Computed values

Q: What does DFT-r2SCAN give for antimony sulfobromide (No. 62)?
A: The unit cell volume is 340.2 Å³ and the number of atoms in the cell is 12.

Task: estimate the HSE06+D3 result for SeO2 (Cc).
Answer: unit cell volume (24 atoms) 404.1 Å³